r²SCAN run on In1 Ni2 Sr1 (P6₃/mmc, hexagonal) finished: minimum Ni–In interatomic distance = 2.55 Å, minimum Sr–Ni interatomic distance = 2.89 Å